Simulation summary

PtAlO4 in P-421m
functional: OFR2
remark: doubtful: it includes the strain energy of another functional's geometry
total energy with respect to the I41md-ordered phase: 4.515 meV per atom